[r2SCAN+rVV10 with HSE06 band edges] ScNiBi(110)/K2S(110) heterojunction: valence offset (film less substrate) = 3.37 eV, conduction offset (film less substrate) = 0.22 eV
[r2SCAN+rVV10 with HSE06 band edges] AlN(11-20)/rhombohedral Al2O3(01-12) heterojunction, fit 2: valence offset (film less substrate) = 1.49 eV, conduction offset (film less substrate) = -1.06 eV